At the N12 level, BaLi4Sb2 in R-3m shows a unit cell volume (hexagonal axes, 21 atoms) of 499.8 Å³.